Computed values

In₄GaAlN₆ (Cm) by GGA-PBEsol → cell volume V (Z = 2) 331.9 Å³, volume per atom 13.83 Å³
Ca₄SnP (P4/mmm) by MS2 → cell volume V 185.5 Å³, number of formula units Z 1, volume per atom 30.92 Å³
Si3C (P31m) by r²SCAN → cell volume V (12 atoms) 176.9 Å³
PtIn₄ (Pm3̄m) by GGA-PBEsol → cell volume V (5 atoms) 136.1 Å³, volume per atom 27.23 Å³
Ba2CdZnS4 (Cm) by r2SCAN+rVV10 → cell volume V 412.8 Å³, number of formula units Z 2
VF₄ (P2₁/c) by r2SCAN+U+rVV10 → cell volume V (10 atoms) 120.6 Å³
In₄P₃Sb (Pmm2) by HISS+SOC → cell volume V 217.7 Å³, number of formula units Z 1
MoIr₇ (Fm3̄m) by GGA-PBEsol → cell volume V (Z = 4) 452.5 Å³
TiAlN₂ (I4₁/amd) by LDA → cell volume V 139.6 Å³, number of atoms in the cell 16
CuAlBr₄ (C2) by PET-OMat-S (machine-learned potential) → cell volume V (Z = 2) 386.5 Å³
La3AlSn3 (C2/m) by r²SCAN → cell volume V (Z = 4) 829.4 Å³
AgAl₃ (I4/mmm) by GGA-PBEsol → cell volume V 131.5 Å³, number of formula units Z 2
SrMg₂PtGe (I4mm) by GGA-PBEsol → cell volume V 221.4 Å³, number of atoms in the cell 10, volume per atom 22.14 Å³
ordered Mg₀.₅Zn₀.₅SnO₂ (Pm) by GGA-PBEsol → cell volume V (8 atoms) 115.6 Å³
Pt2Si (I4/mmm) by PET-OMat-S (machine-learned potential) → cell volume V 94.45 Å³, number of formula units Z 2
HfMn2P2 (I4/mmm) by HSEsol → cell volume V 124.6 Å³, number of formula units Z 2, volume per atom 12.46 Å³
TiNiPt₅ (P4/mmm) by GGA-PBEsol → cell volume V 105.9 Å³, number of formula units Z 1, volume per atom 15.13 Å³
SrEuCu₂Sn₄ (Amm2) by r²SCAN → cell volume V 398.7 Å³, number of formula units Z 2
KAg₂AsCl₆ (R3) by r2SCAN+rVV10 → cell volume V (hexagonal axes) 769.2 Å³, number of formula units Z 3, volume per atom 25.64 Å³
Pd₅Ag₂Si₃ (P1̄) by r²SCAN → cell volume V 1189 Å³, number of formula units Z 8
Ce₂ZrS₆ (P3̄m1) by LDA → cell volume V (9 atoms) 189.6 Å³
HfPt₂Ag (P4/mmm) by mBEEF → cell volume V 65.87 Å³, number of formula units Z 1
ordered CdSe₀.₅Te₀.₅ (P3m1) by GGA-PBE → cell volume V 131.8 Å³, number of atoms in the cell 4, volume per atom 32.94 Å³
PtMo₇Se₁₆ (P1) by r2SCAN+rVV10 → cell volume V (Z = 1) 506.4 Å³, volume per atom 21.10 Å³